{"compound": "Ba3Tm2ReO9", "space_group": "P-3m1", "method": "r2SCAN meta-GGA", "electrons per atom (filled shells, Ba 5p)": 5.9, "band centre from the Fermi level (filled shells, Ba 5p) [eV]": -12.94, "electrons per atom (filled shells, Tm 5d)": 1.3, "band centre from the Fermi level (filled shells, Tm 5d) [eV]": -4.02, "electrons per atom (filled shells, Re 5d)": 4.0, "band centre from the Fermi level (filled shells, Re 5d) [eV]": -6.32}
{"compound": "Zn2Hg2SSe3", "space_group": "P3m1", "method": "DFT (PBEsol)", "density [g/cm³]": 6.723, "mean distance to the nearest neighbour [Å]": 2.456, "lattice constant a [Å]": 4.103, "lattice constant c [Å]": 13.57, "mean distance from the Zn site to its 4 nearest neighbours [Å]": 2.458}
{"compound": "ScCuGa2", "space_group": "Cmcm", "method": "PET-MAD-S 1.6 (machine-learned potential)", "formation energy [eV/atom]": -0.53}
{"compound": "MgAg2SnSe4", "space_group": "I-42m", "method": "r2SCAN meta-GGA", "volume [Å³/atom]": 27.4}
{"compound": "I-42d magnesium germanium arsenide (100) with a F-43m aluminum phosphide (110) overlayer", "method": "r²SCAN+rVV10", "work of separation [J/m²]": 1.04, "shortest distance across [Å]": 2.34, "interface dipole [eV]": 1.09}
{"compound": "Ba4Cu3Ga", "space_group": "Pmm2", "method": "r2SCAN meta-GGA", "field gradient Vzz (Ga) [×10²¹ V/m²]": 4.36, "field gradient's asymmetry (Ga)": 0.91, "quadrupole coupling size (Ga) [MHz]": 18.0, "highest NQR line (Ga) [MHz]": 10.2}
{"compound": "TiGe", "space_group": "Pnma", "method": "r²SCAN+DMFT at 600 K with a fixed double counting, paramagnetic", "paramagnet's gap by DMFT [eV]": 0.0, "mass enhancement by DMFT": 1.17, "electronic heat capacity coefficient γ by DMFT, per formula unit [mJ/(mol K²)]": 1.1, "largest instantaneous local moment along one axis by DMFT [μB]": 1.61, "paramagnet's largest lasting local moment along one axis by DMFT [μB]": 0.06}
{"compound": "RbMnAs", "space_group": "P4/nmm", "method": "r²SCAN+rVV10", "gap slope with pressure [meV/GPa]": 141, "computed gap slope with log volume [eV]": -3.84, "computed least direct gap slope with log volume [eV]": -3.84, "log moment slope with log volume": 0.16, "hydrostatic bulk modulus [GPa]": 27.2}
{"compound": "CuIn2AsS2", "space_group": "I-4m2", "method": "HSE06 hybrid DFT", "computed least direct gap [eV]": 0.64, "computed band gap with spin-orbit coupling [eV]": 0.63}
{"compound": "V3B2", "space_group": "P4/mbm", "system": "(110) surface plane, B-terminated, with V2B2 beneath", "method": "r2SCAN meta-GGA", "work function [eV]": 5.26}
{"compound": "CoAl2", "space_group": "I4/mmm", "method": "r2SCAN meta-GGA", "nearest neighbours (Co–Al) [Å]": 2.50}
{"compound": "Al5NAs4", "space_group": "Imm2", "method": "GFN1-xTB (tight binding)", "volume [Å³/atom]": 19.2}
{"compound": "V2RhGa", "space_group": "P4/mmm", "method": "r²SCAN + SOC", "magnetic anisotropy constant [MJ/m³]": 0.67, "magnetic anisotropy energy [meV per magnetic atom]": 0.12}
{"compound": "Sr2LaIn3", "space_group": "Cmmm", "method": "r2SCAN meta-GGA", "formation energy [eV/atom]": -0.57}
{"compound": "Hf2PdGa", "space_group": "Fm-3m", "method": "vdW-DF3-opt2", "formation energy [eV/atom]": -0.46}
{"compound": "FeNi15Zn4", "space_group": "P4/mmm", "method": "r2SCAN meta-GGA", "nearest neighbours (Fe–Ni) [Å]": 2.47, "nearest neighbours (Ni–Ni) [Å]": 2.47, "nearest neighbours (Ni–Zn) [Å]": 2.49}